crystal; symmetry; case; method; result
BrHg2Tl; Cmcm; -; r²SCAN+rVV10; Fermi-level density of states g(E_F) in the presence of SOC 0.11 per eV per atom
CrO12Sr4Ta3; Im-3m; -; r²SCAN+U; "λ_dip (reflectance) 670 nm; R_min at the reflectivity dip 1 %"
AsCrS; P2_13; -; r2SCAN; volume magnetization μ_0M 0.66 T
AgMg2O6W; P1; -; r2SCAN; electron effective mass 2.40 mₑ
Ba6Fe8S15; I4/m; -; r2SCAN; "barium phonon band centre 77 cm⁻¹; iron phonon band centre 185 cm⁻¹; sulfur phonon band centre 220 cm⁻¹"
Nd2ScSi2; P4/mbm; -; r2SCAN; "imaginary part of the interband dielectric function at 3 eV 10; imaginary part of the interband dielectric function at 5 eV 11"
Li5Ni4CoO10; C2/m; -; r²SCAN+U; V/N 8 A^3/atom
KSTl; P2_1/m; neutral K_Tl, supercell of 36 atoms; HSE06; "average outward relaxation of the first-neighbor shell around the defect 0.065 Å; largest host-atom relaxation distance 0.188 Å"
Ca4NiO6; R-3c; (01-12)-oriented surface, half a layer of Ca termination above O, from the bulk band edges; r²SCAN+U; surface IP 2.9 eV
Cr4PtRh3; Pmma; -; r2SCAN; "Cr-3d N(E_F) per eV per Cr atom 0.84; Rh-4d N(E_F) per eV per Rh atom 0.63; Pt-5d N(E_F) per eV per Pt atom 0.39"
CaGa2Zn2; I4/mmm; -; r2SCAN; "Ca-3d N(E_F) per eV per Ca atom 0.31; Zn-3d N(E_F) per eV per Zn atom 0.014; Ga-4s N(E_F) per eV per Ga atom 0.035; Ga-4p N(E_F) per eV per Ga atom 0.47"
ordered Ga0.5Al0.5Sb; Cm; -; MACE-MPA-0 (machine-learned potential); V/N 24 A^3/atom